DFT results

1. NaAg$_4$F$_5$ in I4/m: r2SCAN conventional cell volume (Z = 2) 274.2 Å³, volume per atom 13.71 Å³
2. LaGd$_3$Cr$_4$O$_{12}$ in Pm: r²SCAN+U conventional cell volume 227.2 Å³, number of atoms in the cell 20
3. Na$_2$TiTeO$_6$ in R$\bar{3}$: MACE-MPA-0 (machine-learned potential) conventional cell volume (hexagonal axes) 343.7 Å³, number of atoms in the cell 30
4. Sn$_4$Cd$_2$S$_3$Te$_3$ in Pm: PBEsol conventional cell volume 314.4 Å³, number of formula units Z 1, volume per atom 26.20 Å³
5. half-Heusler IrMnSb in F$\bar{4}$3m: PBE conventional cell volume (12 atoms) 233.9 Å³
6. Ti$_5$MoN$_6$ in P$\bar{3}$m1: vdW-DF3-opt1 conventional cell volume 113.6 Å³, number of formula units Z 1
7. K3BiCl6 in Fm-3m: MACE-MPA-0+D3(BJ) (machine-learned potential) conventional cell volume 1397 Å³, number of atoms in the cell 40
8. Nb2AgCl12 in P-1: HSE06+D3(BJ) conventional cell volume (15 atoms) 372.8 Å³
9. Bi$_4$O$_7$ in P2$_1$: r2SCAN conventional cell volume (Z = 2) 346.3 Å³
10. BSF in R3m: rev-vdW-DF2 conventional cell volume (hexagonal axes, Z = 3) 124.1 Å³
11. Cd$_5$Pb$_3$Sn$_2$Se$_4$Te$_6$ in C2: PET-OMAD-S (machine-learned potential) conventional cell volume 1110 Å³, number of formula units Z 2, volume per atom 27.75 Å³
12. K$_6$Hg$_3$O in C2/m: HSE06 conventional cell volume (Z = 2) 788.7 Å³, volume per atom 39.43 Å³